First-principles data

Crystal & Space group & Theory & Result \\
\hline
ordered Ga0.4Al0.6P0.8As0.2 & Imm2 & SevenNet-0 (machine-learned potential) & minimum optical phonon frequency ω_min at the Γ point (imaginary modes negative) 69.68 1/cm \\
BaCa2O3 & P-3m1 & r2SCAN meta-GGA & single-axis rms displacement u_rms (Ba, 298 K) 0.088 angstrom; single-axis rms displacement u_rms (Ca, 298 K) 0.079 angstrom; single-axis rms displacement u_rms (O, 298 K) 0.089 angstrom \\
Ge2TeO6 (10-11) & P-31m & r2SCAN+rVV10 & VBM depth below vacuum 6.31 eV \\
ordered Mg0.75Cd0.25S & R-3m & HSEsol & ε∞ 5.52; lowest optical phonon frequency ω_opt(Γ) 84 1/cm; ω_max(Γ) with LO–TO splitting 398 1/cm \\